Simulation summary

Calculations on Lu2FeC4 in Ibam with r2SCAN meta-GGA yield a magnetic moment per formula unit of 0.00 μB. Calculations on Cr2Pd3Pt5 in Pm with vdW-DF2 (remark: not the ground state) yield a magnetic moment of 6.04 μB/formula unit. Calculations on GeSiSe2 in P2_1/m with r2SCAN+rVV10 yield a total spin moment of 0.00 μB/formula unit. With r2SCAN+rVV10, we obtain for MnNiC2O6 in R-3 a net moment m per formula unit of 3.0 μB.